K₂Se₅Tl₈ (space group C2) / r2SCAN+rVV10 / density: 7.50 g/cm³ / energy above competing phases: 28 meV/atom / cohesive energy: 2.86 eV/atom
AgInSiTe₄ (space group I-4) / r2SCAN meta-GGA / density: 5.55 g/cm³ / energy above competing phases: -6 meV/atom / cohesive energy: 2.98 eV/atom
Co₄Mg₃Y₃ (space group Cmmm) / r2SCAN meta-GGA / density: 4.75 g/cm³ / cohesive energy: 3.73 eV/atom / states at Fermi level: 0.59 per eV per atom
CoCl2·2H2O (space group Immm) / GGA-PBE / density: 2.27 g/cm³ / energy above competing phases: 18 meV/atom / cohesive energy: 3.46 eV/atom [experiment: CoCl2(H2O)2 (C2/m): density = 2.477 g/cm³ (298 K)]
Y2RhGeH3 (space group Amm2) / r2SCAN meta-GGA / density: 6.21 g/cm³ / energy above competing phases: 139 meV/atom / cohesive energy: 4.23 eV/atom / states at Fermi level: 0.40 per eV per atom
BCa₂Ni₂ (space group C2/c) / r2SCAN meta-GGA / density: 4.09 g/cm³ / cohesive energy: 4.04 eV/atom / states at Fermi level: 0.239 per eV per atom
CaGe(BO3)2 (space group R-3) / r2SCAN meta-GGA / density: 3.82 g/cm³ / energy above competing phases: 6 meV/atom / cohesive energy: 6.14 eV/atom
Sr(OH)2·H2O (space group Pmc21) / r2SCAN+rVV10 / density: 3.16 g/cm³ / energy above competing phases: -19 meV/atom / cohesive energy: 4.16 eV/atom
K₂SnO₃ (potassium stannate) (space group Cmc2₁) / r2SCAN+rVV10 / density: 3.94 g/cm³ / energy above competing phases: 16 meV/atom / cohesive energy: 4.14 eV/atom [experiment: K2SnO3 (Pnma): density = 3.83 g/cm³ (X-ray density, X-ray diffraction)]
Nb₄O₁₅Rb₅V (space group Pma2) / r2SCAN+rVV10 / density: 4.91 g/cm³ / energy above competing phases: 20 meV/atom / cohesive energy: 5.86 eV/atom
F₇Lu₂Rb (space group I-4m2) / r2SCAN meta-GGA / density: 5.30 g/cm³ / energy above competing phases: 91 meV/atom / cohesive energy: 5.62 eV/atom
Fe(IO₃)₃ (iron iodate) (space group P6₃) / r2SCAN+rVV10 / density: 5.13 g/cm³ / energy above competing phases: -34 meV/atom / cohesive energy: 3.29 eV/atom [experiment: Fe(IO3)3 (phase not stated): density = 4.8 g/cm³ (293 K)]